tetragonal Ba<sub>2</sub>MgBiN (#123)
functional: r2SCAN+rVV10
bulk modulus: 48 GPa

trigonal Se
functional: DFT (r2SCAN)
bulk modulus: 14 GPa
experimental value: bulk modulus = 8.3 GPa (298 K)